{"compound": "Sc2Ni3Rh3B4", "space_group": "#65", "method": "r2SCAN meta-GGA", "remark": "doubtful: the cell and its end members may not have kept one structure", "ΔE_mix vs. P6/mmm ScRh3B2 and P6/mmm ScNi3B2 [meV atom⁻¹]": 13.93}